Calculated properties

| compound | space group | case | theory | E<sub>form</sub> (E<sub>F</sub> at midgap) [eV] |
|---|---|---|---|---|
| Sr2MgMoO6 | I4/m | Sr on Mg's site, in the growth that favours it most | r2SCAN with HSE06 band edges | 2.35 |